First-principles data

DFT-PBEsol run on Hf1 N2 W1 (space group P-6), +1.6% (10-10) biaxial strain, out-of-plane dimension fixed finished: D(E) averaged from about 0.4 eV below to about 0.4 eV above EF = 0.177 states/eV per atom, energy relative to the unstrained structure = 12.78 meV per atom, average in-plane normal stress (+ tensile, − compressive) = 11.08 GPa
DFT-r2SCAN run on Ni1 Pd1 V1 (space group Pmmn) finished: D(E) averaged from about 0.4 eV below to about 0.4 eV above EF = 0.835 states/eV per atom
r2SCAN+SOC run on N6 Ta5 Zr3 (space group C2/m) finished: D(E) averaged from about 0.4 eV below to about 0.4 eV above EF = 0.416 states/eV per atom
DFT-r2SCAN run on triiron tetraselenide (space group R-3) finished: D(E) averaged from about 0.4 eV below to about 0.4 eV above EF = 0.611 states/eV per atom, spin polarization near the Fermi level = -13.25 %, max. atomic spin moment ms = 2.686 Bohr magnetons [lab value: Fe3Se4 (monoclinic, pseudo NiAs type, C2/m): ordered moment = 2.27 μB (powder, for Fe, 4.2 K, Fe(2) site, 4(i), neutron diffraction)]
DFT-HSE06 run on Pd3 Pt2 (space group I4/mmm), V_Pd⁰ (next to 8 Pd and 4 Pt), 25-atom supercell finished: D(E) averaged from about 0.4 eV below to about 0.4 eV above EF = 1.138 states/eV per atom
r2SCAN+D3(BJ) run on C₂₀H₁₂N₄NiS₈ (space group P-1), under an applied pressure of 1 GPa finished: D(E) averaged from about 0.4 eV below to about 0.4 eV above EF = 0.091 states/eV per atom, spin polarization near the Fermi level = -16.61 %, max. atomic spin moment ms = 0.273 Bohr magnetons
DFT-r2SCAN run on Ge5 Ni4 V2 (space group Ibam), +2% uniaxial deformation along [100], cell otherwise fixed finished: D(E) averaged from about 0.4 eV below to about 0.4 eV above EF = 0.648 states/eV per atom, energy relative to the unstrained structure = 4.223 meV per atom, uniaxial stress σ (positive in tension) = 4.829 GPa
DFT-r2SCAN run on N4 Ti1 Zr3 (space group C2/m), O_N (next to 2 Ti and 4 Zr), 12.5% O-doped finished: D(E) averaged from about 0.4 eV below to about 0.4 eV above EF = 0.356 states/eV per atom